Computed values

[DFT (r2SCAN)] CoPtSi4 (P4/mmm): conventional cell volume (6 atoms) = 84.53 Å³
[DFT (r2SCAN)] CdMg2SSe2 (Imm2): volume of the conventional unit cell (Z = 2) = 310.5 Å³, volume per atom = 25.87 Å³
[vdW-DF-cx] NbTlZn2 (P4/mmm): unit cell volume = 67.14 Å³, number of formula units Z = 1
[DFT-PBE] simple cubic silicon: cell volume V = 16.24 Å³, number of atoms in the cell = 1, volume per atom = 16.24 Å³
[hybrid DFT (HSE06)] MnNb2O6 (C2/m): unit cell volume = 228.9 Å³, number of formula units Z = 2
[DFT (LDA)] MoAg (Cmmm): unit cell volume (4 atoms) = 61.38 Å³
[HISS+SOC] Al3PtRhRu (Amm2): cell volume V (12 atoms) = 167.1 Å³
[r²SCAN+U+rVV10] Sr2Fe3Sb(PO4)6 (R3): cell volume (hexagonal axes, Z = 3) = 1339 Å³
[r²SCAN+rVV10] BeCu2GeS4 (I-42m): conventional cell volume = 271.5 Å³, number of atoms in the cell = 16
[hybrid DFT (HSE06)] AlAsPTl (Cm): cell volume (16 atoms) = 397.5 Å³, volume per atom = 24.84 Å³
[DFT (r2SCAN)] lanthanum magnesium titanate (P21/c): volume of the unit cell = 244.2 Å³, number of atoms in the cell = 20
[DFT (r2SCAN)] B4GdNi (Cmmm): unit cell volume = 234.7 Å³, number of formula units Z = 4
[DFT (r2SCAN)] C2WZr (P63/mmc): unit cell volume = 91.28 Å³, number of atoms in the cell = 8, volume per atom = 11.41 Å³
[r²SCAN+U] BiCaFeO4 (I4mm): cell volume = 179.5 Å³, number of formula units Z = 2, volume per atom = 12.82 Å³
[DFT (r2SCAN)] Ge4S3Sn2Te3 (P3m1): cell volume = 311.5 Å³, number of formula units Z = 1
[DFT (r2SCAN)] Li2TlPO4 (I-42m): unit cell volume (16 atoms) = 199.9 Å³
[SCAN+rVV10] Al3Hf2Zn (R-3m): unit cell volume (hexagonal axes, 18 atoms) = 296.2 Å³
[DFT (r2SCAN)] B2H3Ti2 (R-3m): unit cell volume (hexagonal axes) = 141.8 Å³, number of atoms in the cell = 21
[DFT-PBEsol] Au2In3 (P-3m1): unit cell volume (5 atoms) = 113.1 Å³, volume per atom = 22.62 Å³
[DFT (r2SCAN)] Ni4P4Zr5 (I4/m): conventional cell volume (Z = 2) = 384.8 Å³, volume per atom = 14.80 Å³
[r²SCAN+U+rVV10] Ga2O4V (Imma): unit cell volume = 290.1 Å³, number of atoms in the cell = 28
[revTPSS] Au2Hf (I4/mmm): unit cell volume = 107.5 Å³, number of formula units Z = 2, volume per atom = 17.92 Å³
[r²SCAN+rVV10] AsS2Sc3 (C2/m): volume of the unit cell (12 atoms) = 221.3 Å³
[hybrid DFT (HSE06)] CaSnO3 (R-3): unit-cell volume (hexagonal axes) = 400.4 Å³, number of formula units Z = 6
[hybrid DFT (HSE06)] PdSiGe (Pmn21): unit cell volume (6 atoms) = 99.03 Å³, volume per atom = 16.51 Å³
[r²SCAN+rVV10] Rb2S2Te (Imm2): conventional cell volume (10 atoms) = 313.8 Å³
[MS1] Ba2F8Sn (C2/m): unit-cell volume (Z = 2) = 411.3 Å³
[DFT (r2SCAN)] F2Mn2OSe2Sr2 (I4/mmm): unit cell volume (Z = 2) = 323.4 Å³
[DFT (r2SCAN)] hcp Rh (P63/mmc): unit cell volume = 27.53 Å³, number of atoms in the cell = 2
[r²SCAN+rVV10] CsAgIn4 (P4/nmm): unit cell volume = 365.3 Å³, number of formula units Z = 2, volume per atom = 30.44 Å³
[PET-OMat-S (machine-learned potential)] CuErGe (P63/mmc): cell volume V (Z = 2) = 112.3 Å³, volume per atom = 18.72 Å³
[PBE+D4] aluminum: unit-cell volume (4 atoms) = 63.30 Å³